First-principles data

## GaGe$_{2}$NiY (No. 65), (001) surface plane, outermost layer YGe, subsurface NiGaGe and, on the other side, outermost layer NiGaGe, subsurface YGe
r2SCAN meta-GGA results
mean specific surface energy: 1.49 J m⁻²
mean tensile surface stress averaged over in-plane directions: 1.1 N/m

## AuInNd (No. 189), (11$\bar{2}$1) surface plane, outermost layer half a plane of AuIn, subsurface Nd and, on the other side, outermost layer half a plane of AuIn, subsurface 2 Au
r2SCAN meta-GGA results
mean specific surface energy: 1.09 J m⁻²
mean tensile surface stress averaged over in-plane directions: 1.0 N/m

## As$_{3}$Sc$_{4}$Te (No. 194), (10$\bar{1}$1) surface plane, outermost layer Te, subsurface Sc, Sc, Sc, As, As, ScAs, Sc, Te, As and Sc and, on the other side, outermost layer Te, subsurface Sc, Sc, As, ScAs, Te, As and Sc
r2SCAN meta-GGA results
mean specific surface energy: 1.09 J m⁻²
mean tensile surface stress averaged over in-plane directions: 1.3 N/m

## Al$_{3}$CoMn$_{2}$ (No. 123), (001) surface plane, outermost layer Al, subsurface Mn, Al and Co and, on the other side, outermost layer Mn, subsurface Al and Co
r2SCAN meta-GGA results
mean specific surface energy: 1.89 J m⁻²
mean tensile surface stress averaged over in-plane directions: -0.3 N/m

## Y2Co3Ni (R-3m), (0001) surface, ending in Ni over Y and, on the other side, ending in Y over 3 Co
r2SCAN meta-GGA results
mean specific surface energy: 1.46 J m⁻²
mean tensile surface stress averaged over in-plane directions: 2.7 N/m

## Er$_{2}$Rh$_{3}$Si (No. 166), (10$\bar{1}$1) surface plane, outermost layer Rh, subsurface Er and, on the other side, outermost layer Er, subsurface Rh$_{2}$Si
r2SCAN meta-GGA results
mean specific surface energy: 1.83 J m⁻²
mean tensile surface stress averaged over in-plane directions: 3.0 N/m

## Ho$_{2}$InPd$_{2}$ (No. 127), (110) surface plane, outermost layer Ho, subsurface 2 In and, on the other side, outermost layer Pd, subsurface Ho$_{2}$Pd$_{2}$
r2SCAN meta-GGA results
mean specific surface energy: 1.35 J m⁻²
mean tensile surface stress averaged over in-plane directions: 1.1 N/m

## CrGa$_{4}$ (No. 229), (100) surface plane, outermost layer 4 Ga, subsurface Cr and, on the other side, outermost layer Cr, subsurface 4 Ga
r2SCAN meta-GGA results
mean specific surface energy: 1.86 J m⁻²
mean tensile surface stress averaged over in-plane directions: 0.5 N/m

## MnS$_{8}$Ta$_{4}$ (No. 194), (10$\bar{1}$1) surface plane, outermost layer half a plane of S, subsurface Mn, 2 S, 2 S and 4 Ta and, on the other side, outermost layer half a plane of S, subsurface 2 S and 4 Ta
r2SCAN meta-GGA results
mean specific surface energy: 0.90 J m⁻²
mean tensile surface stress averaged over in-plane directions: 1.2 N/m

## In$_{2}$P$_{6}$Sr$_{5}$ (No. 55), (100) surface plane, outermost layer P, subsurface Sr and, on the other side, outermost layer Sr, subsurface P and P
r2SCAN+rVV10 results
mean specific surface energy: 1.20 J m⁻²
mean tensile surface stress averaged over in-plane directions: 0.0 N/m

## Pd$_{5}$Ti$_{3}$ (No. 123), (001) surface plane, outermost layer Pd, subsurface Ti
r2SCAN meta-GGA results
mean specific surface energy: 1.95 J m⁻²
mean tensile surface stress averaged over in-plane directions: 3.4 N/m

## Ho$_{2}$Zn$_{17}$ (No. 166), (0001) surface plane, outermost layer Zn, subsurface 3 Zn and, on the other side, outermost layer Ho$_{2}$Zn$_{6}$, subsurface Zn
r2SCAN meta-GGA results
mean specific surface energy: 1.18 J m⁻²
mean tensile surface stress averaged over in-plane directions: 1.9 N/m

## ordered CdTe$_{0.875}$Se$_{0.125}$ (No. 216), (110) surface plane, outermost layer Cd$_{4}$Te$_{4}$, subsurface Cd$_{4}$Te$_{3}$Se and, on the other side, outermost layer Cd$_{4}$Te$_{3}$Se, subsurface Cd$_{4}$Te$_{4}$
r2SCAN+rVV10 results
mean specific surface energy: 0.37 J m⁻²
mean tensile surface stress averaged over in-plane directions: 0.3 N/m

## Zr8Pd3Zn (P4/mmm), (100) surface, ending in half a plane of Zr4Pd2 over Zr4PdZn
r2SCAN meta-GGA results
mean specific surface energy: 2.00 J m⁻²
mean tensile surface stress averaged over in-plane directions: 1.9 N/m

## AgCaGe$_{2}$Pd (No. 119), (101) surface plane, outermost layer half a plane of Ca, subsurface Pd and, on the other side, outermost layer half a plane of Ca, subsurface Ag
r2SCAN meta-GGA results
mean specific surface energy: 0.97 J m⁻²
mean tensile surface stress averaged over in-plane directions: 0.6 N/m